Calculated properties

Calculations on hexagonal ZnTi6Te2 (P-62m) with DFT (r2SCAN) yield a bulk modulus of 120 GPa.
With DFT-PBEsol, we obtain for rhombohedral In4BAs3Sb2 (R3m) a bulk modulus of 53 GPa.